- CoRh3 in Pm-3m: r2SCAN d ln M/d ln V 0.79, bulk modulus under hydrostatic loading 249 GPa
- LiCe2HO3 in Immm: r2SCAN d ln M/d ln V 0.16, bulk modulus under hydrostatic loading 129 GPa
- Sr2MnIrO6 in I4/m: r²SCAN+U d ln M/d ln V 0.69, bulk modulus under hydrostatic loading 150 GPa
- Mn2Au5 in C2/m: r2SCAN d ln M/d ln V 0.31, bulk modulus under hydrostatic loading 137 GPa